Calculated properties

| compound | space group | theory | magnetic moment per formula unit [μB] |
|---|---|---|---|
| InMg2BiO6 | R3 | HSE06 | 0.00 |